crystal	space group	functional	result
Ca2 O1 P2 Sr2	I4/mmm, #139	r2SCAN	1D u_rms(Sr) at 298 K 0.102 angstrom; 1D u_rms(Ca) at 298 K 0.095 angstrom; 1D u_rms(P) at 298 K 0.090 angstrom; 1D u_rms(O) at 298 K 0.089 angstrom
Ag1 Ga5 S8	P4̄2m, #111	r2SCAN	1D u_rms(Ag) at 298 K 0.157 angstrom; 1D u_rms(Ga) at 298 K 0.098 angstrom; 1D u_rms(S) at 298 K 0.101 angstrom
Al1 La2 N3	C2/c, #15	r2SCAN	1D u_rms(La) at 298 K 0.073 angstrom; 1D u_rms(Al) at 298 K 0.063 angstrom; 1D u_rms(N) at 298 K 0.085 angstrom
Os1 Sb1 Se1	P2₁/c, #14	r2SCAN	1D u_rms(Os) at 298 K 0.051 angstrom; 1D u_rms(Sb) at 298 K 0.059 angstrom; 1D u_rms(Se) at 298 K 0.058 angstrom
KPrF4	Pnma	r2SCAN	1D u_rms(K) at 298 K 0.117 angstrom; 1D u_rms(Pr) at 298 K 0.076 angstrom; 1D u_rms(F) at 298 K 0.104 angstrom
Rb2MnO3	Cmcm	r2SCAN+U	1D u_rms(Rb) at 298 K 0.126 angstrom; 1D u_rms(Mn) at 298 K 0.080 angstrom; 1D u_rms(O) at 298 K 0.120 angstrom
Cl6 Co1 Na1 Ru1	C2, #5	r2SCAN+U	1D u_rms(Na) at 298 K 0.158 angstrom; 1D u_rms(Co) at 298 K 0.124 angstrom; 1D u_rms(Ru) at 298 K 0.108 angstrom; 1D u_rms(Cl) at 298 K 0.138 angstrom
thoreaulite (SnTa₂O₆)	-	r2SCAN	1D u_rms(Sn) at 298 K 0.092 angstrom; 1D u_rms(Ta) at 298 K 0.058 angstrom; 1D u_rms(O) at 298 K 0.080 angstrom